Simulation summary

Formula	Space group	Method	Result
RbZn3F9	P6/mmm	r²SCAN	unit cell volume 180.2 Å³; number of atoms in the cell 13
Hf2GeN	P63/mmc	r²SCAN	cell volume (8 atoms) 121.4 Å³
LiNi$_{2}$Au$_{9}$	P$\bar{3}$m1, No. 164	PBEsol	unit cell volume 186.5 Å³; number of atoms in the cell 12
Cu$_{2}$HgSnSe$_{2}$STe	Cm, No. 8	PET-MAD-S 1.6 (machine-learned potential)	unit-cell volume (16 atoms) 402.0 Å³
Fe$_{3}$Co$_{9}$Si$_{4}$	I4/mmm, No. 139	r²SCAN	cell volume 346.2 Å³; number of formula units Z 2
NaLiPaBr$_{6}$	P$\bar{3}$1c, No. 163	r2SCAN+rVV10	cell volume (Z = 2) 547.0 Å³
calcium copper titanate (CaCu$_{3}$Ti$_{4}$O$_{12}$)	Im$\bar{3}$, No. 204	HSE06	unit cell volume 401.2 Å³; number of formula units Z 2
Hf$_{4}$Ta$_{4}$Si$_{9}$P$_{3}$S$_{4}$	P4mm, No. 99	r²SCAN	unit-cell volume 381.4 Å³; number of formula units Z 1; volume per atom 15.89 Å³